DFT results

* Li2MnCl4 [Fd-3m]: r²SCAN+U, at 300 K with vibrations r2SCAN+U volume at room temperature including vibrational effects 21.38 Å3/atom